{"formula": "Tl2Mg(CO3)2", "sg": "R-3", "case": "(0001) facet", "xc": "r2SCAN+rVV10", "surface electron affinity E_ea calculated with a semilocal XC functional [eV]": 2.18, "surface ionisation potential from a semi-local functional [eV]": 5.05}
{"formula": "BaV2O6 (barium metavanadate)", "sg": "C222", "case": "(010) facet", "xc": "r2SCAN+rVV10", "surface electron affinity E_ea calculated with a semilocal XC functional [eV]": 5.25, "surface ionisation potential from a semi-local functional [eV]": 8.36}
{"formula": "CaSnF6", "sg": "P42/mcm", "case": "(102) surface", "xc": "r2SCAN+rVV10", "remark": "about 0.3 eV more on a face of like energy", "surface electron affinity E_ea calculated with a semilocal XC functional [eV]": 4.23, "surface ionisation potential from a semi-local functional [eV]": 10.23}
{"formula": "Ag2InGaTe4", "sg": "I-4", "case": "(101) facet", "xc": "r2SCAN+rVV10", "surface electron affinity E_ea calculated with a semilocal XC functional [eV]": 4.49, "surface ionisation potential from a semi-local functional [eV]": 5.18}
{"formula": "HgCd2SeS2", "sg": "Cmc21", "case": "(100) facet", "xc": "r2SCAN+rVV10", "surface electron affinity E_ea calculated with a semilocal XC functional [eV]": 5.21, "surface ionisation potential from a semi-local functional [eV]": 6.02}